Computed values

AlSb/In0.125Ga0.875Sb interface, pseudomorphic on AlSb(001)
functional: HSE06+SOC
conduction-band offset (second layer minus the first layer): -0.650 eV
valence-band offset (first layer minus the second layer): -0.482 eV
calculated energy gap of the first layer: 1.543 eV
calculated energy gap of the second layer: 0.411 eV

In0.3125Ga0.6875As0.75Sb0.25/In0.25Al0.75As interface, pseudomorphic on In0.25Al0.75As(001)
functional: HSE06+SOC
conduction-band offset (second layer minus the first layer): 0.600 eV
valence-band offset (first layer minus the second layer): 0.787 eV
calculated energy gap of the first layer: 0.542 eV
calculated energy gap of the second layer: 1.93 eV

In0.6875Al0.25Ga0.0625As/Al0.25Ga0.75As0.0625Sb0.9375 interface, pseudomorphic on InP(001)
functional: HSE06+SOC
conduction-band offset (second layer minus the first layer): 0.747 eV
valence-band offset (first layer minus the second layer): -0.802 eV
calculated energy gap of the first layer: 0.911 eV
calculated energy gap of the second layer: 0.857 eV

GaAs0.125Sb0.875/Al0.375Ga0.625Sb interface, pseudomorphic on InAs(001)
functional: HSE06+SOC
conduction-band offset (second layer minus the first layer): 0.454 eV
valence-band offset (first layer minus the second layer): 0.123 eV
calculated energy gap of the first layer: 0.487 eV
calculated energy gap of the second layer: 1.064 eV

In0.25Al0.75P/In0.3125Al0.1875Ga0.5P interface, pseudomorphic on AlP(001)
functional: HSE06+SOC
conduction-band offset (second layer minus the first layer): 0.306 eV
valence-band offset (first layer minus the second layer): -0.322 eV
calculated energy gap of the first layer: 2.065 eV
calculated energy gap of the second layer: 2.049 eV

Si0.96875Sn0.03125/Si0.78125Ge0.21875 interface, pseudomorphic on Si0.75Ge0.25(001)
functional: HSE06+SOC
conduction-band offset (second layer minus the first layer): 0.111 eV
valence-band offset (first layer minus the second layer): -0.070 eV
calculated energy gap of the first layer: 0.982 eV
calculated energy gap of the second layer: 1.023 eV

K0.5Ag0.5NbO3/LaScO3 interface, pseudomorphic on PbTiO3(001)
functional: a dielectric-dependent hybrid+SOC
remark: this method failed a lab check: barrier for electrons
conduction-band offset (second layer minus the first layer): 3.13 eV

InAs/Al0.125Ga0.875As0.0625Sb0.9375 on InAs(001)
functional: HSE06+SOC
conduction-band offset (second layer minus the first layer): 0.890 eV
valence-band offset (first layer minus the second layer): -0.494 eV
calculated energy gap of the first layer: 0.300 eV
calculated energy gap of the second layer: 0.695 eV

In0.25Ga0.75P/Al0.0625Ga0.9375As interface, pseudomorphic on GaAs(001)
functional: HSE06+SOC
conduction-band offset (second layer minus the first layer): -0.210 eV
valence-band offset (first layer minus the second layer): -0.335 eV
calculated energy gap of the first layer: 1.919 eV
calculated energy gap of the second layer: 1.373 eV

SrGeO3/KNb0.75Sb0.25O3 interface, pseudomorphic on SrTiO3(001)
functional: a dielectric-dependent hybrid+SOC
remark: this method failed a lab check: barrier for electrons
conduction-band offset (second layer minus the first layer): 0.558 eV

PbTi0.25Ge0.75O3/La0.5Y0.5GaO3 interface, pseudomorphic on SrTiO3(001)
functional: a dielectric-dependent hybrid+SOC
remark: this method failed a lab check: barrier for electrons
conduction-band offset (second layer minus the first layer): 2.059 eV

In0.375Al0.375Ga0.25As/GaAs0.3125Sb0.6875 interface, pseudomorphic on InP(110)
functional: HSE06+SOC
conduction-band offset (second layer minus the first layer): 0.313 eV
valence-band offset (first layer minus the second layer): -0.748 eV
calculated energy gap of the first layer: 1.128 eV
calculated energy gap of the second layer: 0.693 eV

Al0.375Ga0.625As/In0.3125Al0.6875P on GaAs(001)
functional: HSE06+SOC
conduction-band offset (second layer minus the first layer): -0.312 eV
valence-band offset (first layer minus the second layer): 0.586 eV
calculated energy gap of the first layer: 1.812 eV
calculated energy gap of the second layer: 2.087 eV

InAs/AlAs0.1875Sb0.8125 interface, pseudomorphic on GaSb(001)
functional: HSE06+SOC
conduction-band offset (second layer minus the first layer): 1.288 eV
valence-band offset (first layer minus the second layer): -0.110 eV
calculated energy gap of the first layer: 0.263 eV
calculated energy gap of the second layer: 1.441 eV

La0.5Bi0.5ScO3/PbSnO3 interface, pseudomorphic on La0.5Bi0.5ScO3(001)
functional: a dielectric-dependent hybrid+SOC
remark: this method failed a lab check: barrier for electrons
conduction-band offset (second layer minus the first layer): -0.936 eV

La0.5Y0.5Al0.5Sc0.5O3/SrGeO3 interface, pseudomorphic on SrTiO3(001)
functional: a dielectric-dependent hybrid+SOC
remark: this method failed a lab check: barrier for electrons
conduction-band offset (second layer minus the first layer): -4.370 eV